Computed values

Al3N4Y (Cmmm) was studied in MACE-MPA-0 (machine-learned potential), where its conventional cell volume (Z = 2) equals 162.2 Å³. SiTiV (I4/mmm) was studied in MACE-MPA-0 (machine-learned potential), where its volume of the conventional unit cell (12 atoms) equals 174.2 Å³. In2Mg3Se6 (R3) was studied in r²SCAN+rVV10, where its conventional cell volume (hexagonal axes) equals 913.4 Å³, its number of atoms in the cell equals 33 and its volume per atom equals 27.68 Å³. Within r2SCAN meta-GGA, V5P9 (Cm) is found to have a unit-cell volume of 377.7 Å³ and a number of formula units Z of 2.